Task: estimate the PBEsol+DMFT result for TiCoCuAl in Pmmm.
Answer: electronic heat capacity coefficient γ 10.332 mJ/(mol K²)

Q: What does PBEsol+DMFT give for CaPd2As3P in Imm2?
A: The electronic heat capacity coefficient γ is 2.051 mJ/(mol K²).

Q: What does PBEsol+DMFT give for Pd6In2SnSb in P-6m2?
A: The electronic heat capacity coefficient γ is 11.59 mJ/(mol K²).

Task: estimate the PBEsol+DMFT result for FeZn5Cd in Ama2.
Answer: electronic heat capacity coefficient γ 10.941 mJ/(mol K²)

Q: What does PBEsol+DMFT give for TaPd (110) in P4/mmm (3.9 Å thick film)?
A: The electronic heat capacity coefficient γ is 5.112 mJ/(mol K²).

Task: estimate the PBEsol+DMFT result for Fe6NiIrAl8 in I4/mmm.
Answer: electronic heat capacity coefficient γ 74.83 mJ/(mol K²)

Task: estimate the PBEsol+DMFT result for Ni3Sb2 in Ibam (+2% biaxial strain in the (001) plane, other dimensions held).
Answer: electronic heat capacity coefficient γ 7.140 mJ/(mol K²)

Q: What does PBEsol+DMFT give for Ti2MoPd3Ge3 in Amm2?
A: The electronic heat capacity coefficient γ is 20.502 mJ/(mol K²).

Q: What does PBEsol+DMFT give for IrRh8 in I4/mmm?
A: The electronic heat capacity coefficient γ is 30.123 mJ/(mol K²).

Q: What does PBEsol+DMFT give for Rh7Pt in Immm?
A: The electronic heat capacity coefficient γ is 31.408 mJ/(mol K²).

Task: estimate the PBEsol+DMFT result for Ag5NiSn2 in R3m.
Answer: electronic heat capacity coefficient γ 7.480 mJ/(mol K²)

Q: What does PBEsol+DMFT give for CoPt2Cu5 in I4/mmm (using the CoPt2Ni5 cell parameters)?
A: The electronic heat capacity coefficient γ is 27.360 mJ/(mol K²).

Q: What does PBEsol+DMFT give for lanthanum nickel borocarbide (LaNi2B2C) in I4/mmm?
A: The electronic heat capacity coefficient γ is 5.400 mJ/(mol K²).

Task: estimate the PBEsol+DMFT result for HfFe2Ge (110) in Fm-3m (8.4 Å thick film).
Answer: electronic heat capacity coefficient γ 20.988 mJ/(mol K²)

Q: What does PBEsol+DMFT give for La4Pd3O8 in I4/mmm (+0.8% biaxial strain in the (001) plane)?
A: The electronic heat capacity coefficient γ is 12.04 mJ/(mol K²).

Q: What does PBEsol+DMFT give for Ni3Sn-type Ti3In?
A: The electronic heat capacity coefficient γ is 11.956 mJ/(mol K²).